Cd3Zn4Al4Se12 in P1 by r²SCANh -> cell volume (Z = 1) 582.6 Å³, volume per atom 25.33 Å³